First-principles data

Task: estimate the r2SCAN with HSE06 band edges result for substitutional aluminum on the zirconium site in Ca2 O4 Zr1 (space group Pbam, orthorhombic).
Answer: zero-phonon line energy E_ZPL for capture of an electron by the defect with charge 0 4.16 eV, relaxation energy for electron capture in charge state 0 1.46 eV, mean phonon energy E_ph for capture of an electron by the 0 charge state 57 meV, lower bound on the Huang–Rhys factor S for electron capture in charge state 0 25.5, classical electron capture barrier ΔE_b (initial charge 0) 1.25 eV and E_em (radiative e⁻ capture, initial charge 0) 2.70 eV

Q: What does r2SCAN with HSE06 band edges give for substitutional erbium on the carbon site in 4H-silicon carbide (space group P63mc, hexagonal) (2a site at (0, 0, 0.19)) (remark: further charges may be stable)?
A: The zero-phonon line energy E_ZPL for capture of a hole by the defect with charge -1 is 2.58 eV, the Franck–Condon shift for hole capture at charge -1 is 0.32 eV, the mean phonon energy ħω for hole capture at q = -1 is 66 meV, the ΔE_b (classical, nonradiative hole capture, q = -1) is 4.04 eV, the PL peak position for radiative hole capture by the -1 charge state is 2.26 eV and the photoluminescence linewidth at 300 K for recombination of a valence-band hole with the defect in charge state -1 is 0.37 eV.

Task: estimate the r2SCAN with HSE06 band edges result for a fluorine vacancy in B3 F1 Mg5 O9 (space group Pnma, orthorhombic).
Answer: zero-phonon line energy E_ZPL for capture of a hole by the defect with charge 0 4.59 eV, Franck–Condon shift for hole capture at charge 0 1.56 eV, mean phonon energy ħω for hole capture at q = 0 69 meV, lower limit of the Huang-Rhys parameter for hole capture at q = 0 22.6, ΔE_b (classical, nonradiative hole capture, q = 0) 1.47 eV and PL peak position for radiative hole capture by the 0 charge state 3.03 eV

Q: What does r2SCAN with HSE06 band edges give for substitutional fluorine on the oxygen site in monosodium phosphoramidate (space group P63, hexagonal)?
A: The zero-phonon line energy E_ZPL for capture of a hole by the defect with charge -1 is 4.28 eV, the Franck–Condon shift for hole capture at charge -1 is 1.87 eV, the mean phonon energy ħω for hole capture at q = -1 is 97 meV, the lower limit of the Huang-Rhys parameter for hole capture at q = -1 is 19.3, the ΔE_b (classical, nonradiative hole capture, q = -1) is 0.78 eV and the PL peak position for radiative hole capture by the -1 charge state is 2.41 eV.

Task: estimate the r2SCAN+rVV10 with HSE06 band edges result for a nitrogen vacancy in C2H10N2O6P2Zn2 (space group P21/c, monoclinic).
Answer: zero-phonon line energy E_ZPL for capture of an electron by the defect with charge 0 3.91 eV, relaxation energy for electron capture in charge state 0 2.69 eV, E_em (radiative e⁻ capture, initial charge 0) 1.22 eV and FWHM at 300 K of the luminescence from electron capture by a centre of charge 0 1.17 eV

Task: estimate the r2SCAN with HSE06 band edges result for K on Ba's site in BaSi7N10 (space group Pc) (remark: further charges may be stable).
Answer: zero-phonon line energy E_ZPL for capture of an electron by the defect with charge 0 4.23 eV, relaxation energy for electron capture in charge state 0 0.86 eV, mean phonon energy E_ph for capture of an electron by the 0 charge state 87 meV, lower bound on the Huang–Rhys factor S for electron capture in charge state 0 9.8, classical electron capture barrier ΔE_b (initial charge 0) 3.33 eV and E_em (radiative e⁻ capture, initial charge 0) 3.38 eV

Task: estimate the r2SCAN+rVV10 with HSE06 band edges result for a zinc vacancy in In2 S2 Se2 Zn1 (space group P1, triclinic) (remark: further charges may be stable).
Answer: zero-phonon line energy E_ZPL for capture of an electron by the defect with charge -1 0.88 eV, relaxation energy for electron capture in charge state -1 0.37 eV, mean phonon energy E_ph for capture of an electron by the -1 charge state 21 meV, lower bound on the Huang–Rhys factor S for electron capture in charge state -1 17.5, classical electron capture barrier ΔE_b (initial charge -1) 0.18 eV and E_em (radiative e⁻ capture, initial charge -1) 0.52 eV

Task: estimate the r2SCAN with HSE06 band edges result for Pb on Bi's site in Ba2BiTaO6 (space group C2/m) (remark: The perfect crystal gains by a distortion that a defect or a carrier set off in another calculation, so it is probably unstable at 0 K, and these numbers are for the undistorted form).
Answer: zero-phonon line energy E_ZPL for capture of an electron by the defect with charge 0 2.79 eV, relaxation energy for electron capture in charge state 0 0.98 eV, mean phonon energy E_ph for capture of an electron by the 0 charge state 74 meV, lower bound on the Huang–Rhys factor S for electron capture in charge state 0 13.2, classical electron capture barrier ΔE_b (initial charge 0) 0.84 eV and E_em (radiative e⁻ capture, initial charge 0) 1.81 eV